Calculations on lutetium tungsten oxide (Lu<sub>6</sub>WO<sub>12</sub>) (space group R-3) with HSE06+BSE (remark: doubtful) yield an electron–hole binding energy of the lowest direct excitonic state of 0.725 eV, an E<sub>opt</sub> (first bright exciton) of 3.938 eV and a real part of the complex refractive index at 589 nm with excitonic effects of 2.185. With r²SCAN+rVV10, we obtain for HfLiRbTeO<sub>6</sub> (space group R3) a volume per atom of 12.7 Å³ per atom. With r²SCAN+U, we obtain for rubidium copper palladium fluoride (Rb<sub>2</sub>CuPdF<sub>6</sub>) (space group I4/mmm) a n(Rb 4p) per atom summed over filled states of 6.0, a DOS-weighted average of E − E<sub>VBM</sub> over occupied Rb 4p states of -8.90 eV, a n(Cu 3d) per atom summed over filled states of 9.1, a DOS-weighted average of E − E<sub>VBM</sub> over occupied Cu 3d states of -3.60 eV, a n(Pd 4d) per atom summed over filled states of 8.3 and a DOS-weighted average of E − E<sub>VBM</sub> over occupied Pd 4d states of -1.95 eV. With r²SCAN + spin-orbit coupling, we obtain for mobile electrons in TaBa<sub>2</sub>O<sub>3</sub>N (space group Cmcm) a maximum PF/τ at 300 K of 8.8 ×10¹⁰ W/(m K² s), a maximum PF/τ at 600 K of 17 ×10¹⁰ W/(m K² s) and a maximum PF/τ at 900 K of 24 ×10¹⁰ W/(m K² s). Calculations on lead titanium sulfide (PbTiS<sub>3</sub>) (space group Pm-3m) with WC yield a density of states within about 0.4 eV of the Fermi energy of 0.321 states/eV per atom. With r²SCAN+rVV10, we obtain for C<sub>17</sub>H<sub>15</sub>N<sub>3</sub>S<sub>2</sub> (space group P-1) a calculated E<sub>g</sub> of 2.99 eV. Calculations on Ta<sub>3</sub>In intermetallic (space group P4/mmm) (-1.2% biaxial strain in the (100) plane) with rev-vdW-DF2 yield a lowest optical-branch frequency at the BZ center (negative for an imaginary mode) of 107.2 cm-1. Calculations on mobile electrons in PbFCl-type calcium hydride chloride with HSE06 + spin-orbit coupling yield a thermopower at 600 K for a doping level of 1e+18 cm⁻³ of -527 uV/K, a thermopower at 600 K for a doping level of 1e+19 cm⁻³ of -331 uV/K, a thermopower at 600 K for a doping level of 1e+20 cm⁻³ of -150 uV/K and a thermopower at 600 K for a doping level of 1e+21 cm⁻³ of -55 uV/K. Calculations on Ni<sub>2</sub>Pt intermetallic (space group I4<sub>1</sub>/amd) with DFT-r2SCAN yield a DOS(E<sub>F</sub>) of 1.20 per eV per atom. With DFT-r2SCAN, we obtain for Ba3Al2SnSi (space group Imm2) a reflectance at a wavelength of 450 nm of 45 %, a reflectance at a wavelength of 550 nm of 41 %, a reflectance at a wavelength of 633 nm of 40 % and a reflectance at a wavelength of 650 nm of 41 %. Calculations on Rh<sub>2</sub>CrSn intermetallic (space group I4/mmm) with DFT-r2SCAN yield a heat of formation of -0.41 eV per atom. With r²SCAN + spin-orbit coupling, we obtain for mobile electrons in sodium zinc oxide (Na<sub>2</sub>Zn<sub>2</sub>O<sub>3</sub>) (space group P2<sub>1</sub>/c) a thermopower at 600 K for a doping level of 1e+18 cm⁻³ of -422 uV/K, a thermopower at 600 K for a doping level of 1e+19 cm⁻³ of -230 uV/K and a thermopower at 600 K for a doping level of 1e+20 cm⁻³ of -81 uV/K. With r²SCAN+rVV10, we obtain for C16H13ClINO (space group P-1) an E<sub>hull</sub> of 250 meV per atom, a cohesive energy of 5.02 eV per atom, a mass per unit volume of 1.83 g/cm3 and a formation energy with SOC of -0.047 eV per atom. Calculations on FrNiAlF6 (space group Imma) (at 600 K) with r²SCAN+U yield a lattice thermal conductivity of 1.4 W/mK, a κ<sub>L</sub> (isotopically pure) of 1.4 W/mK, a lattice thermal conductivity κ<sub>L</sub> for 100 nm grains of 1.3 W/mK, a lattice component of thermal diffusivity of 0.51 mm²/s, a constant-volume heat capacity of 2.72 MJ/(m³ K) and a specific-heat-weighted anharmonic phonon linewidth in percent of frequency of 5.9. Calculations on AlCo₂ScY (space group Imm2) with DFT-r2SCAN yield a largest sphere-integrated spin magnetisation of 1.10 μ_B. Calculations on CaLa<sub>2</sub>Zn<sub>6</sub> intermetallic (space group P6/mmm) with DFT-r2SCAN yield a bulk modulus B of 54 GPa. With DFT-r2SCAN, we obtain for YMnFe4 (space group F-43m) a n(Y 4d) per atom summed over filled states of 2.6, a centre of gravity of the occupied Y 4d states with respect to the Fermi energy of -2.01 eV, a n(Mn 3d) per atom summed over filled states of 5.5, a centre of gravity of the occupied Mn 3d states with respect to the Fermi energy of -2.45 eV, a n(Fe 3d) per atom summed over filled states of 6.8 and a centre of gravity of the occupied Fe 3d states with respect to the Fermi energy of -2.10 eV. With DFT-r2SCAN, we obtain for Y<sub>3</sub>RuPt<sub>2</sub> intermetallic (space group P4/mmm) a bulk modulus B of 121 GPa. With r²SCAN+rVV10, we obtain for a monoclinic Pt<sub>5</sub>Se<sub>4</sub>(001)/orthorhombic Ag<sub>2</sub>BaSnS<sub>4</sub>(001) junction (remark: this method failed a lab check: work of separation) an ideal work of separation of 0.60 J/m^2. With DFT-PBEsol, we obtain for Al<sub>3</sub>GaBSb<sub>5</sub> (space group R3m) a volume per atom of 26.9 Å³ per atom. With r²SCAN-L, we obtain for Hf<sub>4</sub>C<sub>2</sub>SiSn (space group P-6m2) (remark: doubtful: it includes the strain energy of another functional's geometry) a heat of formation of -0.82 eV per atom. With DFT-r2SCAN, we obtain for Zr<sub>3</sub>RhZn<sub>2</sub> intermetallic (space group P4/mmm) an optical dielectric constant (real part, 633 nm) of -6.4 and an imaginary permittivity ε″ at 633 nm of 24. Calculations on TaScSbO<sub>6</sub> (space group P4<sub>2</sub>nm) with DFT-r2SCAN yield a ħω_p of 1.75 eV, a root-mean-square Fermi velocity of 3.07 ×10⁵ m/s, a λ × ρ<sub>0</sub> of 50.1 ×10⁻¹⁶ Ω m², a minimum plasma frequency of 1.74 eV, a largest principal value of ω<sub>p</sub> of 1.77 eV and a best-axis ρλ of 49.3 ×10⁻¹⁶ Ω m². Calculations on Ni<sub>2</sub>Ru<sub>5</sub>Si<sub>2</sub>Ge<sub>2</sub> (space group P3m1) with PBEsol+DMFT yield a largest paramagnetic-state d-shell local moment at long times of 0.201 μ_B, a largest instantaneous d-shell magnetic moment of 1.480 μ_B and a mass enhancement factor of 1.329. With r²SCAN with HSE06 band edges, we obtain for Fe at the Mg position (Fe<sub>Mg</sub>) in magnesium selenite (space group Pnma) a no-phonon line energy for electron trapping by the defect in charge state +1 of 3.73 eV, a relaxation energy for electron capture in charge state +1 of 0.85 eV, a mean phonon energy ħω for electron capture at q = +1 of 65 meV, a lower bound on the Huang–Rhys factor S for electron capture in charge state +1 of 13.2, a classical barrier height E<sub>b</sub> for radiationless electron capture at defect charge +1 of 2.42 eV and a photoluminescence peak energy for radiative recombination of a conduction-band electron with the defect in charge state +1 of 2.88 eV. With r²SCAN+U, we obtain for Ce<sub>3</sub>CmZr<sub>4</sub>O<sub>14</sub> (space group R-3m) an avg. Bader charge (Ce) of 2.16 e, a mean net Bader charge per curium atom of 2.16 e, an avg. Bader charge (Zr) of 2.68 e and an avg. Bader charge (O) of -1.38 e. With DD-r²SCANH, we obtain for aluminum arsenate (space group C222<sub>1</sub>) a calculated E<sub>g</sub> of 8.97 eV. Calculations on double perovskite ReLa<sub>2</sub>LiO<sub>6</sub> with DFT-r2SCAN yield a calculated E<sub>g</sub> of 0.40 eV. Calculations on calcium lutetium cobalt phosphide (Ca<sub>2</sub>LuCo<sub>7</sub>P<sub>3</sub>) (space group I-4m2) with DFT-PBEsol yield a volume per atom of 13.9 Å³ per atom. Calculations on Ca<sub>2</sub>PdPtZn intermetallic (space group Imm2) with DFT-r2SCAN yield a V<sub>zz</sub>(Ca) of -2.43 ×10²¹ V/m², an asymmetry parameter of the electric field gradient at Ca of 0.81, an abs(C<sub>Q</sub>) for Ca of 2.40 MHz, a highest-frequency Ca NQR line of 0.477 MHz, a V<sub>zz</sub>(Pd) of -14.8 ×10²¹ V/m² and an asymmetry parameter of the electric field gradient at Pd of 0.72. With r²SCAN, for the best-conducting or the mean polarisation, we obtain for Na5Li2Te2 (space group P4/nmm) a lowest plasmon resonance energy (max-conductivity or avg. polarization) of 1.95 eV. Calculations on aluminum vanadium oxide (Al<sub>2</sub>VO<sub>4</sub>) (space group I-42d) with r²SCAN+U yield a heat of formation of -3.01 eV per atom.